r²SCAN gives Ca3Ni8In4 (No. 186) a Ni–Ni nearest-neighbor distance of 2.38 Å, a minimum nickel–indium bond distance d_min of 2.54 Å and a minimum calcium–nickel bond distance d_min of 3.13 Å.